We ran r2SCAN on Y16AlSi31 (Fmm2, no. 42) and found that its net moment per formula unit is 0.00 μB.